DFT results

We ran r²SCAN+rVV10 on monoclinic SnI₂Cl₂ (C2/c) and found that its unit cell volume (Z = 4) is 761.6 Å³.
We ran r2SCAN on cubic InMgSr₂ (Fm-3m) and found that its cell volume (Z = 4) is 551.8 Å³.